DFT results

We ran HSE06 on Vac_N in amorphous aluminum-nitrogen (50 at.% Al and 50 at.% N) (remark: this method failed its lab check in oxides; a learned potential made the glass) and found that its CTL standard deviation across sites, (+3/+2), relative to E_VBM is 0.57 eV, its CTL standard deviation across sites, (+2/+1), relative to E_VBM is 0.54 eV, its CTL standard deviation across sites, (+1/0), relative to E_VBM is 0.37 eV, its CTL standard deviation across sites, (0/-1), relative to E_VBM is 0.25 eV and its CTL standard deviation across sites, (+3/+1), relative to E_VBM is 0.52 eV. We ran r2SCAN on Cu1 Mo1 Pt2 in P4/mmm, #123 and found that its mean atomic volume is 14 Å³/atom. When O_i in Ge1 Li2 O3 in Cmc21, #36 is calculated with r2SCAN with HSE06 band edges, the double acceptor level (-1/-2) above E_v is 3.57 eV and the double acceptor level (-1/-2) below E_c is 2.10 eV. We ran r2SCAN on La4Ru2Rh in Fdd2 and found that its N_5d(E_F) of La in states/(eV·La atom) is 0.68, its N_4f(E_F) of La in states/(eV·La atom) is 0.059, its N_4d(E_F) of Ru in states/(eV·Ru atom) is 0.41 and its N_4d(E_F) of Rh in states/(eV·Rh atom) is 0.23. We ran r2SCAN on Ba1 Ca5 Sr6 in Immm, #71 and found that its ρλ along the worst axis is 31.4 ×10⁻¹⁶ Ω m² and its spin polarization of the current is -2 %. When MgZn2Se3 in Imm2 is calculated with evGW0 from r2SCAN, the lowest direct quasiparticle bandgap at the evGW₀ level is 3.49 eV. We ran r2SCAN+U on Mn2 O4 Sn1 in Imma, #74 (for T = 300 K) and found that its phononic part of the thermal conductivity for heat flow along the crystallographic a axis is 13 W/m·K, its lattice thermal conductivity along the b axis is 16 W/m·K and its κ_ph ∥ c is 12 W/m·K. When Ca3 N6 Pu2 Th1 in C2/m, #12 is calculated with HSE06, the calculated E_g^dir is 1.32 eV.